* Ni4As3Se2 (space group R3m): DFT (PBEsol) volume 15.4 Å³/atom